Computed values

O<sub>7</sub>Rb<sub>2</sub>Ti<sub>3</sub> [R-3m, #166] by DFT-PBEsol → low-frequency dielectric constant 24
F<sub>3</sub>LiMg [P2<sub>1</sub>/c, #14] by DFT-PBEsol → low-frequency dielectric constant 12
GePbS<sub>2</sub> [Pmc2<sub>1</sub>, #26] by r2SCAN+rVV10 → low-frequency dielectric constant 35
Al<sub>2</sub>AsP [P-4m2, #115], shear strain of +4.5% between the [001] and [110] directions by DFT-PBE → low-frequency dielectric constant 11
zirconium tetrabromide (ZrBr<sub>4</sub>) [P2<sub>1</sub>/c, #14] by r2SCAN+rVV10 → low-frequency dielectric constant 41
Cd<sub>2</sub>SSe [R3m, #160] by DFT (r2SCAN) (remark: doubtful) → low-frequency dielectric constant 10
lithium trifluoroberyllate (LiBeF<sub>3</sub>) [R3c, #161] by r2SCAN+rVV10 → low-frequency dielectric constant 3
Li<sub>8</sub>OS<sub>3</sub> [Pm-3m, #221] by DFT-PBE → low-frequency dielectric constant 12
MgO<sub>2</sub>Zn [P4/mmm, #123], +2% axial strain along [100] at fixed cross-section by DFT (LDA) → low-frequency dielectric constant 17
BrClK<sub>2</sub>O<sub>6</sub> [R3m, #160] by DFT (r2SCAN) → low-frequency dielectric constant 6
B1 sodium iodide, (110) plane strained biaxially by +0.8% by DFT-PBEsol → low-frequency dielectric constant 7; vs measured: unstrained NaI (NaCl structure, Fm-3m): static permittivity 7.28 (288 K, at 1 MHz)
CsLuTe<sub>2</sub> [R-3m, #166] by DFT (r2SCAN) → low-frequency dielectric constant 12
Tl2Ag2ThTe4 [C2/m] by r2SCAN+rVV10 → low-frequency dielectric constant 23
Cs<sub>2</sub>LaS<sub>4</sub>Y [R-3m, #166] by DFT (r2SCAN) → low-frequency dielectric constant 12
AsB<sub>3</sub>PSb [P3m1, #156] by DFT-PBE → low-frequency dielectric constant 11
2H-copper scandium oxide by DFT-PBEsol → low-frequency dielectric constant 13
rh-indium oxide, (0001) plane strained biaxially by -2.4% by DFT-PBEsol (remark: doubtful) → low-frequency dielectric constant 12
RaPb2F6 [I4/mmm] by r2SCAN+rVV10 → low-frequency dielectric constant 30
BeNaSb [P6<sub>3</sub>/mmc, #194] by r2SCAN+rVV10 → low-frequency dielectric constant 12
CdCs<sub>2</sub>Pb<sub>4</sub> [Imm2, #44] by r2SCAN+rVV10 → low-frequency dielectric constant 13
Cl<sub>3</sub>NO<sub>3</sub>Zn<sub>2</sub> [C2, #5] by r2SCAN+rVV10 → low-frequency dielectric constant 5
Ba<sub>2</sub>O<sub>6</sub>SnZr [P4/mmm, #123] by DFT-PBE → low-frequency dielectric constant 31
Ge<sub>2</sub>N<sub>8</sub>Si<sub>3</sub>Sn [Pm, #6], uniaxial [001] strain of +2% by DFT-PBE → low-frequency dielectric constant 10
chlorosodalite (Al<sub>3</sub>ClNa<sub>4</sub>O<sub>12</sub>Si<sub>3</sub>) by r2SCAN+rVV10 → low-frequency dielectric constant 5; vs measured: static permittivity 6.8 (sodalite)